Formula & Space group & Theory & Result \\
\hline
ordered SnPbSTe$_{0.5}$Se$_{0.5}$ & No. 6 & rVV10 & cell volume V 239.8 Å³; number of atoms in the cell 8 \\
AgTe2F9 & P-1 & r²SCAN & unit cell volume (24 atoms) 358.8 Å³ \\
Ba$_{2}$SrY$_{2}$Cu$_{2}$PtO$_{10}$ & No. 12 & r2SCAN+U & unit-cell volume (Z = 2) 504.7 Å³ \\
TiIrAl3 & P3m1 & PET-MAD-S 1.6 (machine-learned potential) & unit cell volume (5 atoms) 85.39 Å³; volume per atom 17.08 Å³ \\
Cu7As & P-6m2 & r2SCAN+rVV10 & unit cell volume 95.28 Å³; number of atoms in the cell 8 \\
rock-salt tantalum monocarbide & - & GGA-PBE & cell volume (8 atoms) 89.69 Å³ \\
Sr2TaSnO6 & P4/mmm & SevenNet-0 (machine-learned potential) & cell volume V 139.1 Å³; number of atoms in the cell 10; volume per atom 13.91 Å³ \\
Ga$_{3}$B$_{4}$P$_{7}$ & No. 119 & r²SCAN & unit cell volume 421.2 Å³; number of atoms in the cell 28 \\
La2YScO6 & P-6m2 & HSE & unit cell volume (10 atoms) 195.1 Å³ \\
iron phosphorus trisulfide & No. 12 & vdW-DF2 & unit cell volume 429.4 Å³; number of formula units Z 4; volume per atom 21.47 Å³ \\
VRu$_{2}$MoN$_{4}$ & No. 156 & GGA-PBEsol & cell volume V (Z = 1) 75.11 Å³ \\
TlCa$_{2}$PuBr$_{8}$ & No. 10 & r2SCAN+rVV10 & cell volume (Z = 1) 415.7 Å³; volume per atom 34.64 Å³ \\